First-principles data

When Bi₂SF₄ (space group P4₂/mnm, #136) is calculated with DFT-r2SCAN, the unit cell volume is 207.9 Å³, the number of atoms in the cell is 14 and the volume per atom is 14.85 Å³.
We ran DFT-r2SCAN on Cs4NaPbNS3 (space group P21/c) and found that its unit cell volume is 1465 Å³, its number of formula units Z is 4 and its volume per atom is 36.63 Å³.
When AgY₂Sc (space group P4/mmm, #123) is calculated with MS-B86bl, the unit cell volume (4 atoms) is 108.1 Å³.
We ran PET-MAD-S 1.6 (machine-learned potential) on Ca₄PoTe₃ (space group Pm3̄m, #221) and found that its unit cell volume (Z = 1) is 264.6 Å³ and its volume per atom is 33.08 Å³.
When SnBr₃ (space group R3̄, #148) is calculated with PBEsol+D3, the unit cell volume (hexagonal axes, Z = 6) is 855.8 Å³.
When TaTi₃P₂ (space group I4mm, #107) is calculated with optB88-vdW, the unit cell volume is 178.9 Å³ and the number of atoms in the cell is 12.
We ran DFT (LDA) on Ta₃Ni (space group Pm3̄n, #223) and found that its unit cell volume is 125.4 Å³, its number of atoms in the cell is 8 and its volume per atom is 15.67 Å³.
When CoAu₄Cu₅ (space group P3m1, #156) is calculated with DFT-r2SCAN, the unit cell volume is 143.4 Å³ and the number of formula units Z is 1.
When InGaAl₂P₄ (space group I4̄, #82) is calculated with DFT-HSE06, the unit cell volume is 346.4 Å³, the number of formula units Z is 2 and the volume per atom is 21.65 Å³.
When Ta₂NbPt (space group Fm3̄m, #225) is calculated with DFT (LDA), the unit cell volume is 264.3 Å³ and the number of atoms in the cell is 16.
When Cs₂CdTe₂ (space group Cmc2₁, #36) is calculated with DFT-PBE, the unit cell volume is 931.2 Å³ and the number of atoms in the cell is 20.
We ran DFT-r2SCAN on BeAl₂SiN₄ (space group I4̄2m, #121) and found that its unit cell volume is 150.4 Å³ and its number of formula units Z is 2.
When Ge₃Si₇ (space group Cm, #8) is calculated with Tersoff (force field), the unit cell volume (20 atoms) is 415.3 Å³.
We ran PET-OMAD-S+D3(BJ) (machine-learned potential) on Li₂GaAlO₄ (space group C2/m, #12) and found that its unit cell volume is 131.2 Å³, its number of atoms in the cell is 16 and its volume per atom is 8.203 Å³.
When rock-salt HfN is calculated with DFT-PBE, the unit cell volume (8 atoms) is 94.12 Å³ and the volume per atom is 11.76 Å³.
We ran r2SCAN+D3(BJ) on WMo₂VS₈ (space group Pm, #6) and found that its unit cell volume is 214.1 Å³ and its number of atoms in the cell is 12.
We ran DFT-PBEsol on Cs₂PbCl₆ (space group I4/mmm, #139) and found that its unit cell volume is 562.6 Å³, its number of atoms in the cell is 18 and its volume per atom is 31.25 Å³.
When LaTiN₂ (space group P4/mmm, #123) is calculated with r2SCAN+SOC, the unit cell volume (Z = 1) is 58.00 Å³.
When antifluorite K2O (space group Fm-3m) is calculated with DFT-PBE, the unit cell volume (12 atoms) is 271.3 Å³.
We ran DFT-r2SCAN on In₅SbAlP₇ (space group R3m, #160) and found that its unit cell volume (hexagonal axes) is 1081 Å³, its number of formula units Z is 3 and its volume per atom is 25.74 Å³.
We ran DFT (LDA) on LuH2Br (space group R-3m) and found that its unit cell volume (hexagonal axes) is 329.7 Å³ and its number of atoms in the cell is 24.
We ran SevenNet-0 (machine-learned potential) on Sr3Ca3Co2CuAl3 (space group Cm) and found that its unit cell volume (Z = 2) is 721.3 Å³.
When Ra₂MgMoO₆ (space group Fm3̄m, #225) is calculated with DFT-r2SCAN, the unit cell volume (40 atoms) is 556.8 Å³.
We ran DFT-r2SCAN on TiTaMo5 (space group Fmm2) and found that its unit cell volume (28 atoms) is 447.5 Å³.
We ran r2SCAN+rVV10 on RbAg₂AsS₄ (space group I4̄2m, #121) and found that its unit cell volume (16 atoms) is 380.3 Å³.
We ran DFT-r2SCAN on Li2Cu4S3 (space group C2/m) and found that its unit cell volume (Z = 4) is 551.5 Å³ and its volume per atom is 15.32 Å³.
We ran r2SCAN-L on IrAl₂ (space group Fm3̄m, #225) and found that its unit cell volume is 201.0 Å³ and its number of formula units Z is 4.
We ran DFT-PBEsol on ScInO₃ (space group Cc, #9) and found that its unit cell volume (40 atoms) is 472.1 Å³.
When YNi₃Ge₂ (space group P6/mmm, #191) is calculated with DFT-r2SCAN, the unit cell volume (6 atoms) is 88.32 Å³.
When Au2InAl3 (space group P-4m2) is calculated with DFT (LDA), the unit cell volume is 114.4 Å³, the number of formula units Z is 1 and the volume per atom is 19.07 Å³.
When PtPd2Ge4 (space group P-1) is calculated with PET-OMat-S (machine-learned potential), the unit cell volume is 123.1 Å³ and the number of formula units Z is 1.
We ran DFT-r2SCAN on TiRh₃Al₂ (space group P3̄m1, #164) and found that its unit cell volume is 82.50 Å³ and its number of formula units Z is 1.